Computed values

With r²SCAN, we obtain for PdTeO4 (Pbcn) an electron mass (along b) of 0.52 m_e, an electron mass (along a) of 0.67 m_e and an electron mass (along c) of 0.79 m_e.
With r2SCAN+rVV10, we obtain for triclinic C17H14N4OS (P-1) an electron mass (at 20° from the normal to the ab plane) of 2.0 m_e, an electron mass (at 18° from [110]) of 3.7 m_e and an electron mass (at 17° from [1−11]) of 45 m_e.
Calculations on triclinic SrAgP3O9 (P-1) with r²SCAN yield an electron mass (at 2° from the normal to the ab plane) of 0.58 m_e, an electron mass (at 6° from b) of 0.64 m_e and an electron mass (at 11° from the normal to the bc plane) of 0.67 m_e.
Calculations on tetragonal Mg14TiVO16 (P4/mmm) with r2SCAN+U yield an electron mass (in the ab plane) of 0.37 m_e and an electron mass (along c) of 0.38 m_e.
With r²SCAN, we obtain for monoclinic CsGaHP3O10 (C2) an electron mass (at 2° from [10−1]) of 0.46 m_e, an electron mass (along b) of 0.52 m_e and an electron mass (at 24° from the normal to the ab plane) of 0.53 m_e.
Calculations on monoclinic Pb2TmSbO6 (C2/m) with r²SCAN yield an electron mass (at 2° from the normal to the bc plane) of 0.24 m_e, an electron mass (along b) of 0.42 m_e and an electron mass (at 2° from c) of 0.61 m_e.
Calculations on CsCuMgF6 (Imma) with r²SCAN yield an electron mass (along b) of 2.0 m_e.
Calculations on rhombohedral TlY(BO3)2 (R-3) with r²SCAN yield an electron mass (in the ab plane) of 0.69 m_e and an electron mass (along c) of 1.8 m_e.